{"formula": "CoTi4Se8", "sg": "C2/m", "xc": "r2SCAN", "total spin moment [μB per formula unit]": 1.44}
{"formula": "K2NiP2O7", "sg": "P21212", "xc": "PBE+U", "total spin moment [μB per formula unit]": 0.00}
{"formula": "CoBiO4", "sg": "Imma, #74", "xc": "PBE+U", "total spin moment [μB per formula unit]": 0.00}
{"formula": "CrC", "sg": "P63/mmc", "xc": "r2SCAN+rVV10", "total spin moment [μB per formula unit]": 0.00}
{"formula": "Pd2AuGaO5", "sg": "Pmmm, #47", "xc": "r2SCAN", "total spin moment [μB per formula unit]": 0.00}
{"formula": "Ba2Lu2Mn4O11", "sg": "Cmmm, #65", "xc": "PBE+U", "remark": "another spin order may be lower", "total spin moment [μB per formula unit]": 16.00}
{"formula": "Ba2ScAlTe4Se", "sg": "Cmc21, #36", "xc": "r2SCAN+rVV10", "total spin moment [μB per formula unit]": 0.00}
{"formula": "BaSrCu2", "sg": "P63mc, #186", "xc": "r2SCAN+rVV10", "total spin moment [μB per formula unit]": 0.00}